{"compound": "Mg1 Pb2 Tl1 Y2", "space_group": "Immm", "method": "linear response in PBEsol", "total EPC strength": 0.40}
{"compound": "Li1 Ru1 Zn2", "space_group": "Fm-3m", "method": "MACE-MPA-0 (machine-learned potential)", "remark": "without LO-TO splitting", "highest phonon wavenumber at q = 0 (without LO–TO splitting) [cm⁻¹]": 340}